Calculated properties

* LiYS2 (R3m): DFT-PBEsol min. optical phonon freq. at Γ (imag. as negative) 124.8 cm^-1, average electronic part of the relative permittivity 6.045, directionally averaged long-wavelength refractive index 2.459, extraordinary minus ordinary refractive index -0.185
* ScNbRh4 (F-43m): optPBE-vdW min. optical phonon freq. at Γ (imag. as negative) -109.7 cm^-1
* ZnIn2SiP4 (I-42m): DFT-r2SCAN min. optical phonon freq. at Γ (imag. as negative) 86.38 cm^-1
* FeTl3 (P42/mnm): MACE-MPA-0 (machine-learned potential) min. optical phonon freq. at Γ (imag. as negative) 17.88 cm^-1
* K3ZnF6 (P-1), -1.5% biaxial strain in the (001) plane: DFT-r2SCAN min. optical phonon freq. at Γ (imag. as negative) 48.42 cm^-1